Computed values

Au2HgTe2 (space group Pmmn, No. 59) by r2SCAN meta-GGA => volume of the conventional unit cell (10 atoms) 257.3 Å³
wurtzite indium(III) nitride (space group P63mc, No. 186) by PET-OMAD-S (machine-learned potential) => volume of the conventional unit cell 62.12 Å³, number of formula units Z 2
SrRuPt (space group Imma, No. 74) by DFT (PBEsol) => volume of the conventional unit cell (Z = 4) 227.1 Å³, volume per atom 18.92 Å³
MnIr3 (space group Cmmm) by r2SCAN meta-GGA => volume of the conventional unit cell 112.2 Å³, number of atoms in the cell 8
Ti5Sn2C3 (space group R-3m) by r2SCAN+rVV10 => volume of the conventional unit cell (hexagonal axes, 30 atoms) 414.0 Å³
Ca2HfGeO6 (space group Cmc21, No. 36) by r2SCAN meta-GGA => volume of the conventional unit cell 510.8 Å³, number of atoms in the cell 40
OsPd5 (space group Cmmm, No. 65) by r2SCAN meta-GGA => volume of the conventional unit cell (Z = 2) 176.3 Å³
Sn3Si (space group P3m1, No. 156) by GFN1-xTB (tight binding) => volume of the conventional unit cell 369.9 Å³, number of atoms in the cell 12
Sc2Ni6Si (space group C2/m) by DFT (PBEsol) => volume of the conventional unit cell 228.5 Å³, number of formula units Z 2
Fe2PtPd (space group Cmmm, No. 65) by PET-OMat-S (machine-learned potential) => volume of the conventional unit cell 106.4 Å³, number of atoms in the cell 8
K2CuBr3 (space group Pnma) by HSE06 hybrid DFT => volume of the conventional unit cell (Z = 4) 747.4 Å³
Cs2Cu3CdSe4 (space group P42/mcm, No. 132) by r2SCAN meta-GGA => volume of the conventional unit cell 514.4 Å³, number of formula units Z 2, volume per atom 25.72 Å³